Simulation summary

With r2SCAN + spin-orbit coupling, we obtain for monoclinic Zn$_3$TeS$_2$ (Cc) a SOC-induced split-off energy of the valence band of 0.40 eV, a spin-splitting energy ΔE (VB) of 3 meV, a valence-band spin-splitting strength α$_v$ of 0.14 eV Å and a spin splitting Δ$_{CB}$ of 0.00 meV.
Calculations on Tutton salt Rb$_2$Mn(SeO$_4$)$_2$·6H$_2$O with r2SCAN+U yield a selenium 4p occupation number per atom of 1.4, a barycentre of the filled part of the Se 4p band referenced to the valence band edge E$_v$ of -6.45 eV, an oxygen 2p occupation number per atom of 5.0 and a barycentre of the filled part of the O 2p band referenced to the valence band edge E$_v$ of -4.14 eV.